DFT results

r²SCAN run on alpha-SrAl2O4, at 600 K finished: lattice thermal conductivity (a) = 1.9 W/(m K), lattice thermal conductivity (b) = 1.7 W/(m K), lattice thermal conductivity (c) = 2.0 W/(m K)
r2SCAN+rVV10 run on SnP2O6F2 in #147, at 600 K finished: lattice thermal conductivity (a) = 3.2 W/(m K), lattice thermal conductivity (b) = 3.2 W/(m K)
r2SCAN+U+rVV10 run on Cs3V2Cl9 in #194, at 300 K finished: lattice thermal conductivity = 0.60 W/(m K), isotopically pure lattice thermal conductivity = 0.60 W/(m K), lattice thermal conductivity in 100 nm grains = 0.50 W/(m K), lattice thermal diffusivity = 0.43 mm²/s, isochoric heat capacity = 1.38 MJ/(m³ K), heat capacity weighted anharmonic linewidth percent of frequency = 5.1
r2SCAN+U run on Ca3ZnMnO6 in #167, at 300 K finished: lattice thermal conductivity (a) = 2.9 W/(m K), lattice thermal conductivity (b) = 2.9 W/(m K), lattice thermal conductivity (c) = 5.2 W/(m K)
r2SCAN+rVV10 run on α-GeTe, at 300 K finished: lattice thermal conductivity = 4.0 W/(m K), isotopically pure lattice thermal conductivity = 4.1 W/(m K), lattice thermal conductivity in 100 nm grains = 3.3 W/(m K), lattice thermal diffusivity = 2.7 mm²/s, isochoric heat capacity = 1.49 MJ/(m³ K), heat capacity weighted anharmonic linewidth percent of frequency = 1.5; vs expt.: thermal conductivity = 7 W/(m K) (300 K)
r²SCAN run on Sr2YCu2AlO7 in #46, at 600 K finished: lattice thermal conductivity = 1.8 W/(m K), isotopically pure lattice thermal conductivity = 1.8 W/(m K), lattice thermal conductivity in 100 nm grains = 1.7 W/(m K), lattice thermal diffusivity = 0.60 mm²/s, isochoric heat capacity = 3.05 MJ/(m³ K), heat capacity weighted anharmonic linewidth percent of frequency = 7.3
r²SCAN run on ScAlTeO6 in #163, at 600 K finished: lattice thermal conductivity = 6.1 W/(m K), isotopically pure lattice thermal conductivity = 6.2 W/(m K), lattice thermal conductivity in 100 nm grains = 4.7 W/(m K), lattice thermal diffusivity = 1.8 mm²/s, isochoric heat capacity = 3.46 MJ/(m³ K), heat capacity weighted anharmonic linewidth percent of frequency = 2.0
r²SCAN run on ordered Sr0.5Ca1.5Si in #26, at 600 K finished: lattice thermal conductivity (a) = 1.0 W/(m K), lattice thermal conductivity (b) = 0.96 W/(m K), lattice thermal conductivity (c) = 0.94 W/(m K)